DFT results

At the r2SCAN with HSE06 band edges level, antisite B on the N sublattice (BN) in Sr2BN2F (Pnma) (Wyckoff 4c, x = 0.32, y = 0.25, z = 0.73, in the chemical potential limit that most favors the defect) shows a midgap formation energy of 2.98 eV. According to r2SCAN, Tl3V5O14 (P31m) has a highest electromechanical coupling k² in the thickness-shear mode of 9.7 %, a maximum clamped-film piezoelectric constant e_31,f of 0.48 C m⁻² and a (e_31,f²/ε)_max of 1.2 GPa.